Sc2O2Se (I4/mmm, no. 139) by r2SCAN => hole effective mass mh* in the (001) plane 0.37 m_e, mh* (∥ c) 6.0 m_e
CsKPtP2 (Cmcm) by r2SCAN+rVV10 => mh* (∥ c) 0.21 m_e, hole mass along the a-axis 11 m_e, b-axis hole mass mh,b 40 m_e
PrCoIrO6 (P312, no. 149) by r2SCAN+U => hole effective mass mh* in the (001) plane 4.6 m_e, mh* (∥ c) 3.2 m_e
Cs2RbBi2Cl9 (P321, no. 150) by r2SCAN+rVV10 => hole effective mass mh* in the (001) plane 3.1 m_e, mh* (∥ c) 0.74 m_e